Simulation summary

We ran r2SCAN meta-GGA on ZrTi2Au6 (C2/m, No. 12) and found that its field gradient Vzz (Zr) is -1.63 ×10²¹ V/m², its field gradient's asymmetry (Zr) is 0.95, its quadrupole coupling size (Zr) is 6.92 MHz, its highest NQR line (Zr) is 1.85 MHz and its field gradient's asymmetry (Ti) is 1.
We ran r2SCAN+U on NaCaPuF6 (P3) and found that its field gradient Vzz (Na) is 1.34 ×10²¹ V/m², its field gradient's asymmetry (Na) is 0.13, its quadrupole coupling size (Na) is 3.37 MHz, its highest NQR line (Na) is 1.69 MHz, its field gradient Vzz (Ca) is 0.34 ×10²¹ V/m² and its field gradient's asymmetry (Ca) is 0.85.
When Ba5Sn2Sb (I4/mcm, No. 140) is calculated with r2SCAN meta-GGA, the field gradient Vzz (Sn) is 20.2 ×10²¹ V/m², the field gradient's asymmetry (Sn) is 0.19, the field gradient Vzz (Sb) is 4.54 ×10²¹ V/m², the field gradient's asymmetry (Sb) is 0.00, the quadrupole coupling size (Sb) is 59.6 MHz and the highest NQR line (Sb) is 17.9 MHz.
When Li4FeNbTe2O12 (P1) is calculated with r2SCAN+U, the field gradient Vzz (Fe) is 1.78 ×10²¹ V/m², the field gradient's asymmetry (Fe) is 0.31, the field gradient Vzz (Nb) is -2.20 ×10²¹ V/m², the field gradient's asymmetry (Nb) is 0.61, the quadrupole coupling size (Nb) is 17.1 MHz and the highest NQR line (Nb) is 2.75 MHz.
When Ca3IrAg (Fmmm) is calculated with r2SCAN meta-GGA, the field gradient Vzz (Ag) is 2.92 ×10²¹ V/m².
We ran r2SCAN meta-GGA on MnFe3P2 (Pmc21) and found that its field gradient Vzz (Mn) is 1.67 ×10²¹ V/m², its field gradient's asymmetry (Mn) is 0.92, its quadrupole coupling size (Mn) is 13.4 MHz and its highest NQR line (Mn) is 3.58 MHz.
We ran r2SCAN meta-GGA on Ta4Au2CN (P-3m1) and found that its field gradient Vzz (N) is -0.08 ×10²¹ V/m², its field gradient's asymmetry (N) is 0.00, its quadrupole coupling size (N) is 0.039 MHz and its highest NQR line (N) is 0.030 MHz.
When HfPd5 (C2/m, No. 12) is calculated with r2SCAN meta-GGA, the field gradient Vzz (Hf) is 6.13 ×10²¹ V/m², the field gradient's asymmetry (Hf) is 0.38, the quadrupole coupling size (Hf) is 499 MHz and the highest NQR line (Hf) is 105 MHz.
We ran r2SCAN meta-GGA on LaAcPa2O8 (I-4m2, No. 119) and found that its field gradient Vzz (O) is 1.89 ×10²¹ V/m², its field gradient's asymmetry (O) is 0.55, its quadrupole coupling size (O) is 1.17 MHz and its highest NQR line (O) is 0.333 MHz.
When ordered Cr2Ga0.5Al0.5 (Cmmm, No. 65) is calculated with r2SCAN meta-GGA, the field gradient Vzz (Ga) is -1.18 ×10²¹ V/m², the field gradient's asymmetry (Ga) is 0.07, the quadrupole coupling size (Ga) is 4.90 MHz, the highest NQR line (Ga) is 2.45 MHz, the field gradient Vzz (Al) is -0.74 ×10²¹ V/m² and the field gradient's asymmetry (Al) is 0.04.
We ran r2SCAN meta-GGA on Pd4In (C2/m, No. 12) and found that its field gradient Vzz (In) is -1.97 ×10²¹ V/m², its field gradient's asymmetry (In) is 0.31, its quadrupole coupling size (In) is 36.8 MHz and its highest NQR line (In) is 6.09 MHz.
When La2Rh3Si (R-3m, No. 166) is calculated with r2SCAN meta-GGA, the field gradient Vzz (La) is 12.0 ×10²¹ V/m², the field gradient's asymmetry (La) is 0.00, the quadrupole coupling size (La) is 59.9 MHz, the highest NQR line (La) is 12.8 MHz, the field gradient Vzz (Rh) is 11.0 ×10²¹ V/m² and the field gradient's asymmetry (Rh) is 0.55.